DFT results

With RPBE, we obtain for WNiBa₂O₆ (space group No. 225) a μ_spin(Ni) of 1.58 μB. In experiments on it, the ordered moment is 2.3 μB (perovskite, for Ni, neutron diffraction).

Calculations on pyrite-type NiSe2 (space group Pa-3) with optB86b-vdW yield a μ_spin(Ni) of 0.00 μB.

With revPBE, we obtain for 1T-NiTe₂ (space group No. 164) a μ_spin(Ni) of 0.00 μB.